r2SCAN+rVV10 with HSE06 band edges gives the V$_{\mathrm{Cd}}$ defect in CdAg$_2$GeTeSe$_3$ [No. 8] a transition level above valence band (0/-1) of 0.30 eV, a transition level below conduction band (0/-1) of 0.40 eV, a transition level above valence band (-1/-2) of 0.31 eV and a transition level below conduction band (-1/-2) of 0.39 eV.

r2SCAN with HSE06 band edges predicts that P on Si's site in Lu2Si2O7 [C2/m] has a transition level above valence band (+1/-1) of 5.29 eV and a transition level below conduction band (+1/-1) of 1.25 eV.

r2SCAN with HSE06 band edges predicts that Zr vacancy in monoclinic ZrO2 [P21/c] has a transition level above valence band (+1/0) of 0.93 eV and a transition level below conduction band (+1/0) of 4.27 eV.

r2SCAN with HSE06 band edges gives interstitial H in Be2SeS [I-42d] a transition level above valence band (+1/-1) of 1.90 eV and a transition level below conduction band (+1/-1) of 1.80 eV.

DFT-HSE06 predicts that the Ge$_{\mathrm{P}}$ defect in In$_5$Ba$_2$P$_5$ [No. 62] (site 4c at 0.3 0.25 0.12) has a transition level above valence band (0/-1) of 0.03 eV and a transition level below conduction band (0/-1) of 0.83 eV.

DFT-HSE06 predicts that the Y$_{\mathrm{Sn}}$ defect in amorphous O$_{60}$Zn$_{20}$Sn$_{20}$ (mean over sites) (remark: this method failed its lab check; a learned potential made the glass) has a transition level above valence band (0/-1) of 0.96 eV and a transition level below conduction band (0/-1) of 1.54 eV.

DFT-HSE06 predicts that the H$_{\mathrm{i}}$ defect in Al$_2$MgO$_4$ spinel has a transition level above valence band (+1/-1) of 5.09 eV and a transition level below conduction band (+1/-1) of 2.09 eV.

r2SCAN with HSE06 band edges gives the V$_{\mathrm{Li}}$ defect in LiAsSe$_2$ [No. 9] (remark: further charges may be stable) a transition level above valence band (0/-1) of 0.36 eV and a transition level below conduction band (0/-1) of 0.93 eV.

DFT-HSE06 predicts that the Te$_{\mathrm{Zn}}$ defect in ZnMg$_3$Te$_4$ [No. 215] (remark: further charges may be stable) has a transition level above valence band (+2/+1) of 0.37 eV, a transition level below conduction band (+2/+1) of 2.45 eV, a transition level above valence band (+1/0) of 0.70 eV, a transition level below conduction band (+1/0) of 2.12 eV, a transition level above valence band (0/-2) of 1.90 eV and a transition level below conduction band (0/-2) of 0.92 eV.

DFT-HSE06 predicts that the Sb$_{\mathrm{Sn}}$ defect in SnZnF$_6$ [No. 148] (remark: further charges may be stable) has a transition level above valence band (+1/-1) of 5.05 eV and a transition level below conduction band (+1/-1) of 1.31 eV.

r2SCAN with HSE06 band edges gives the Ca$_{\mathrm{i}}$ defect in CaSrF$_4$ [No. 166] (remark: further charges may be stable) a transition level above valence band (+2/+1) of 8.05 eV, a transition level below conduction band (+2/+1) of 0.98 eV, a transition level above valence band (+1/0) of 8.46 eV and a transition level below conduction band (+1/0) of 0.58 eV.

r2SCAN+rVV10 with HSE06 band edges predicts that the As$_{\mathrm{i}}$ defect in AlIn$_3$As$_4$ [No. 215] (remark: further charges may be stable) has a transition level above valence band (+3/+1) of 0.22 eV and a transition level below conduction band (+3/+1) of 0.81 eV.